First-principles data

| formula | symmetry | case | functional | result |
|---|---|---|---|---|
| Ir$_3$MgNb$_2$ | No. 123 | - | r2SCAN | atomic volume 15.6 Å³ per atom |
| AlIr$_2$V | No. 225 | - | PBEsol+DMFT | computed band gap 0.00 eV |
| GaO$_3$V | No. 63 | - | r²SCAN+U | maximum phonon frequency 766 cm⁻¹; maximum ω$_{LO}$(Γ) 756 cm⁻¹; phonon band center 400 cm⁻¹; first-moment Debye temperature 768 K; largest phonon DOS gap 0 cm⁻¹; zero-point energy correction 74.4 meV per atom |
| KP$_3$Si$_2$ | No. 15 | K self-interstitial | DD-RSH-CAM | donor level (1+/0) above E$_v$ 1.86 eV; donor ionization energy (1+/0) 0.04 eV |
| CsCuPuTe$_3$ | No. 63 | - | r²SCAN+rVV10 | electric field gradient V$_{zz}$ at Cs 3.93 ×10²¹ V/m²; asymmetry parameter of the electric field gradient at Cs 0.76; absolute value of the nuclear quadrupole coupling constant of cesium 0.326 MHz; highest NQR transition frequency for Cs 0.065 MHz; electric field gradient V$_{zz}$ at Cu 0.146 ×10²¹ V/m²; asymmetry parameter of the electric field gradient at Cu 0.37 |
| Cl$_8$MnRbZn$_2$ | No. 2 | - | r²SCAN+U+rVV10 | Rb 4p PDOS per atom integrated over occupied states 6.0; occupied Rb 4p band centre relative to the VBM -8.87 eV; Zn 3d PDOS per atom integrated over occupied states 10; occupied Zn 3d band centre relative to the VBM -5.48 eV; Mn 3d PDOS per atom integrated over occupied states 5.1; occupied Mn 3d band centre relative to the VBM -3.97 eV |
| Ge2VO6 | C2/c | - | r²SCAN+U | net spin moment 0.11 μ_B/atom |
| CdCl$_4$CsK | No. 11 | - | r²SCAN+rVV10 | Cl 3p PDOS per atom integrated over occupied states 5.7; occupied Cl 3p band centre relative to the VBM -1.05 eV |